First-principles data

BaAu2Ge2 (space group #139), neutral gold-site vacancy (V_Au) by r²SCAN => change of the net moment by a vacancy 0.00 μB
FeCr3N4 (space group #123), neutral nitrogen-site vacancy (V_N) by r²SCAN => change of the net moment by a vacancy 1 μB